Crystal  Symmetry  Method  Result
tetragonal Hf₂BaSrO₆  P4/mmm, No. 123  PBE  volume of the unit cell 145.0 Å³; number of formula units Z 1; volume per atom 14.50 Å³
monoclinic TaSiC₂  Cm, No. 8  PET-OMat-S (machine-learned potential)  volume of the unit cell (16 atoms) 189.7 Å³
TiHf2C2N  P3m1  MACE-MPA-0 (machine-learned potential)  volume of the unit cell (6 atoms) 69.47 Å³; volume per atom 11.58 Å³
rhombohedral ordered PdIn₀.₂₅Al₀.₇₅  R3, No. 146  r2SCAN  volume of the unit cell (hexagonal axes, 24 atoms) 367.4 Å³
trigonal Hf₂Zr₅TlC₆Bi  P3m1, No. 156  r2SCAN  volume of the unit cell (Z = 1) 239.4 Å³
orthorhombic RuSeS  Pca2₁, No. 29  r2SCAN  volume of the unit cell 195.6 Å³; number of atoms in the cell 12
monoclinic TiSiP₂O  Cc, No. 9  PBE  volume of the unit cell (Z = 4) 392.2 Å³
orthorhombic VCoLi₂F₇  Imma, No. 74  PBE+U  volume of the unit cell 539.9 Å³; number of formula units Z 4; volume per atom 12.27 Å³
hexagonal Mn₆BGe₂  P-62m, No. 189  PBEsol  volume of the unit cell (9 atoms) 100.0 Å³
monoclinic TeO₃  C2/c, No. 15  r2SCANh  volume of the unit cell 436.2 Å³; number of atoms in the cell 32
cubic ordered CdTe₀.₇₅Se₀.₂₅  P-43m, No. 215  PBE+D3(BJ)  volume of the unit cell 268.3 Å³; number of atoms in the cell 8; volume per atom 33.54 Å³
tetragonal Cr₂PbBaO₈  I-4, No. 82  OFR2  volume of the unit cell 350.0 Å³; number of atoms in the cell 24; volume per atom 14.58 Å³
half-Heusler IrNbGe  F-43m, No. 216  PBEsol  volume of the unit cell 211.2 Å³; number of formula units Z 4
rhombohedral Ge₃Bi₂Te₆  R3m, No. 160  LDA  volume of the unit cell (hexagonal axes) 960.4 Å³; number of atoms in the cell 33
tetragonal ZrYN₂  P4/mmm, No. 123  r2SCAN  volume of the unit cell (Z = 1) 52.76 Å³
CdPbGeAsP  P1  HSE06  volume of the unit cell (Z = 1) 125.2 Å³